Simulation summary

Mn2O3 (R-3) (double counting: fixed, kelvin: 600) was studied in PBEsol+DMFT at 600 K with a fixed double counting, where its minimum of the magnetic-ion character at the VBM and at the CBM (DMFT, 0 if gapless or if the gap is set by a wide band) equals 0.0 %.
FeSrSi (P4/nmm) (double counting: fixed, kelvin: 600) was studied in PBEsol+DMFT at 600 K with a fixed double counting, where its minimum of the magnetic-ion character at the VBM and at the CBM (DMFT, 0 if gapless or if the gap is set by a wide band) equals 0.0 %.
Within PBEsol+DMFT at 600 K with a fixed double counting, Ni9Co3Na2As7 (P-6) (double counting: fixed, kelvin: 600) is found to have a minimum of the magnetic-ion character at the VBM and at the CBM (DMFT, 0 if gapless or if the gap is set by a wide band) of 0.0 %.
Within PBEsol+DMFT at 600 K with a fixed double counting, Ti2Fe2Sn (P4/mbm) (double counting: fixed, kelvin: 600) is found to have a minimum of the magnetic-ion character at the VBM and at the CBM (DMFT, 0 if gapless or if the gap is set by a wide band) of 0.0 %.
Within PBEsol+DMFT at 600 K, Tl2FeSe2 (C2/m) (double counting: following, kelvin: 600) is found to have a minimum of the magnetic-ion character at the VBM and at the CBM (DMFT, 0 if gapless or if the gap is set by a wide band) of 0.0 %.
NiAs-type TiSe (P63/mmc) (double counting: fixed, kelvin: 600) was studied in PBEsol+DMFT at 600 K with a fixed double counting, where its minimum of the magnetic-ion character at the VBM and at the CBM (DMFT, 0 if gapless or if the gap is set by a wide band) equals 0.0 %.
Within PBEsol+DMFT at 600 K with a fixed double counting, Pd2CoS4 (Fd-3m) (double counting: fixed, kelvin: 600) is found to have a minimum of the magnetic-ion character at the VBM and at the CBM (DMFT, 0 if gapless or if the gap is set by a wide band) of 0.0 %.
Within PBEsol+DMFT at 300 K with a fixed double counting, Zr3Fe4Ge4 (Immm) (double counting: fixed, kelvin: 300) is found to have a minimum of the magnetic-ion character at the VBM and at the CBM (DMFT, 0 if gapless or if the gap is set by a wide band) of 0.0 %.
Within PBEsol+DMFT at 600 K, ZnCu2O4 (Fd-3m) (double counting: following, kelvin: 600) is found to have a minimum of the magnetic-ion character at the VBM and at the CBM (DMFT, 0 if gapless or if the gap is set by a wide band) of 36 %.
Within PBEsol+DMFT at 600 K with a fixed double counting, Ni2Fe4Y3Ge3Si3 (Imm2) (double counting: fixed, kelvin: 600) is found to have a minimum of the magnetic-ion character at the VBM and at the CBM (DMFT, 0 if gapless or if the gap is set by a wide band) of 0.0 %.
O3-NaCrO2 (R-3m) (double counting: following, kelvin: 600) was studied in PBEsol+DMFT at 600 K, where its minimum of the magnetic-ion character at the VBM and at the CBM (DMFT, 0 if gapless or if the gap is set by a wide band) equals 80 % and its site-averaged persistent magnetic moment μ_Cr in DMFT equals 2.9 μB.
Co8Ni3Cu3 (R-3m) was studied in PBEsol+DMFT at 600 K with a fixed double counting, where its minimum of the magnetic-ion character at the VBM and at the CBM (DMFT, 0 if gapless or if the gap is set by a wide band) equals 0.0 %.
Sr2AgP2O8 (C2/m) (double counting: following, kelvin: 600) was studied in PBEsol+DMFT at 600 K, where its minimum of the magnetic-ion character at the VBM and at the CBM (DMFT, 0 if gapless or if the gap is set by a wide band) equals 40 %.
PtFe3 (Pm-3n) (double counting: fixed, kelvin: 600) was studied in PBEsol+DMFT at 600 K with a fixed double counting, where its minimum of the magnetic-ion character at the VBM and at the CBM (DMFT, 0 if gapless or if the gap is set by a wide band) equals 0.0 %.
MnMgCl4 (P2/m) (double counting: following, kelvin: 600) was studied in PBEsol+DMFT at 600 K, where its minimum of the magnetic-ion character at the VBM and at the CBM (DMFT, 0 if gapless or if the gap is set by a wide band) equals 54 % and its site-averaged persistent magnetic moment μ_Mn in DMFT equals 4.9 μB.
Within PBEsol+DMFT at 600 K with U = 6.2 eV, Mn6Y2O9 (P-31m) (u: 6.2, double counting: following, kelvin: 600) is found to have a minimum of the magnetic-ion character at the VBM and at the CBM (DMFT, 0 if gapless or if the gap is set by a wide band) of 0.0 %.
Within PBEsol+DMFT at 600 K, cobalt orthogermanate (Fd-3m) is found to have a minimum of the magnetic-ion character at the VBM and at the CBM (DMFT, 0 if gapless or if the gap is set by a wide band) of 0.0 % and a site-averaged persistent magnetic moment μ_Co in DMFT of 2.9 μB.
Within PBEsol+DMFT at 600 K with a fixed double counting, Co2YGe2 (I4/mmm) (double counting: fixed, kelvin: 600) is found to have a minimum of the magnetic-ion character at the VBM and at the CBM (DMFT, 0 if gapless or if the gap is set by a wide band) of 0.0 %.
SnFe2CrGe2 (Cmmm) (double counting: fixed, kelvin: 600) was studied in PBEsol+DMFT at 600 K with a fixed double counting, where its minimum of the magnetic-ion character at the VBM and at the CBM (DMFT, 0 if gapless or if the gap is set by a wide band) equals 0.0 %.
cubic Laves phase Co2Lu (Fd-3m) (double counting: fixed, kelvin: 600) was studied in PBEsol+DMFT at 600 K with a fixed double counting, where its minimum of the magnetic-ion character at the VBM and at the CBM (DMFT, 0 if gapless or if the gap is set by a wide band) equals 0.0 %.
Within PBEsol+DMFT at 600 K with U = 5.5 eV, MgAgCs2F6 (P4/mmm) (u: 5.5, double counting: following, kelvin: 600) is found to have a minimum of the magnetic-ion character at the VBM and at the CBM (DMFT, 0 if gapless or if the gap is set by a wide band) of 79 %.
Mn2Li3CAs2 (C2/m) (double counting: following, kelvin: 600) was studied in PBEsol+DMFT at 600 K, where its minimum of the magnetic-ion character at the VBM and at the CBM (DMFT, 0 if gapless or if the gap is set by a wide band) equals 16 %.
KCo2S2 (I4/mmm) (double counting: fixed, kelvin: 600) was studied in PBEsol+DMFT at 600 K with no U on the anions and a fixed double counting, where its minimum of the magnetic-ion character at the VBM and at the CBM (DMFT, 0 if gapless or if the gap is set by a wide band) equals 0.0 %.
manganese metagermanate (C2/m) (double counting: following, kelvin: 600) was studied in PBEsol+DMFT at 600 K, where its minimum of the magnetic-ion character at the VBM and at the CBM (DMFT, 0 if gapless or if the gap is set by a wide band) equals 0.0 %.